Computed values

Within PBE+D3(BJ), Fe2SSe (P4mm) (remark: doubtful) is found to have a conventional cell volume of 66.13 Å³, a number of formula units Z of 1 and a volume per atom of 16.53 Å³.
rhombohedral CaC6 was studied in DFT-r2SCAN, where its conventional cell volume (hexagonal axes, 21 atoms) equals 216.7 Å³ and its volume per atom equals 10.32 Å³.
V (Im-3m) was studied in PET-OMAD-S (machine-learned potential), where its unit cell volume (2 atoms) equals 25.88 Å³.
CaLiBi (P4/nmm) was studied in DFT-r2SCAN, where its unit cell volume equals 159.0 Å³ and its number of atoms in the cell equals 6.
Within r2SCAN+U, Zn7NiO8 (Cm) is found to have a volume of the unit cell (64 atoms) of 753.3 Å³.
Within DFT-r2SCAN, W3Mn20C6 (R-3m) is found to have a volume of the unit cell (hexagonal axes) of 937.9 Å³ and a number of atoms in the cell of 87.
Within MS0, CdSnCl6 (R-3) is found to have a cell volume V (hexagonal axes, 24 atoms) of 610.5 Å³.
Within DFT-r2SCAN, CaNi2 (P63/mmc) is found to have a unit cell volume (Z = 4) of 181.8 Å³.
BaSiO3 (Amm2) was studied in RPBE, where its volume of the unit cell (Z = 2) equals 141.0 Å³ and its volume per atom equals 14.10 Å³.
Within PET-OMat-S (machine-learned potential), MoNbCN (P4/mmm) is found to have a unit-cell volume (4 atoms) of 43.15 Å³ and a volume per atom of 10.79 Å³.
Within DFT-r2SCAN, Ba2MnTeO6 (I4/mmm) (remark: not the ground state) is found to have a unit-cell volume of 278.1 Å³ and a number of formula units Z of 2.
Within DFT-PBEsol, Ag4TiTe4 (I-42m) is found to have a volume of the unit cell (18 atoms) of 503.9 Å³.
Na3Ba3As2Bi (P-62m) was studied in DFT-r2SCAN, where its unit cell volume (9 atoms) equals 290.3 Å³.
CrB-type YSi was studied in DFT-HSE06, where its volume of the unit cell equals 172.3 Å³ and its number of formula units Z equals 4.
Within DFT-PBEsol, cubic Mg2Sn is found to have a volume of the conventional unit cell of 306.3 Å³, a number of formula units Z of 4 and a volume per atom of 25.52 Å³.
Fe2Co2Al7 (C2/m) was studied in DFT-r2SCAN, where its unit cell volume (Z = 2) equals 291.1 Å³.